Simulation summary

derived from the RPA on the spins' coupling (on r2SCAN+U's orbitals) run on monoclinic Fe₂O₂(TeO₃) (P2₁/c) finished: lead of the best antiparallel order over parallel spins by the RPA = 128 meV per magnetic atom